1. CoCaC₂ in Amm2, no. 38: the RPA on formation and cohesion (on r²SCAN's orbitals) (remark: from ferromagnetic hcp Co) E_f (RPA) -0.07 eV/atom
2. GeSbTeSe glass (atomic ratio Ge:Sb:Te:Se = 6:30:7:57): r²SCAN with HSE06's shift (remark: a learned potential made the glass; this method failed a lab check: Tauc gap, between like materials) calculated optical band gap Eg from the Tauc plot 1.388 eV
3. Hf–Si–Zr–O–N glass (22.2 at.% Hf, 6.9 at.% Si, 5.5 at.% Zr, 57.5 at.% O and 7.8 at.% N): r²SCAN+rVV10 (remark: a learned potential made the glass; this method failed its lab check; its conductivities tend to be low) harmonic Allen-Feldman heat conductivity at 300 K 0.757 W/m·K, thermal diffusivity coefficient at 300 K 0.315 mm²/s
4. Pb4GdSb3O13 in R3m: DFT-HSE06 calculated min. direct gap 2.95 eV, calculated Eg^SOC 2.36 eV